DFT results

1. Rb2Ge4O7 (space group P-3m1): r2SCAN mean Bader charge (Rb) 0.87 e, mean Bader charge (Ge) 1.90 e, mean Bader charge (O) -1.33 e
2. ScAl8 (space group I4/mmm): r2SCAN mean Bader charge (Sc) 1.27 e, mean Bader charge (Al) -0.16 e
3. Sc5Ga (space group Cm): r2SCAN mean Bader charge (Sc) 0.42 e, mean Bader charge (Ga) -2.09 e
4. Ba6Fe25S27 (space group P-4m2): r2SCAN mean Bader charge (Ba) 1.50 e, mean Bader charge (Fe) 0.86 e, mean Bader charge (S) -1.13 e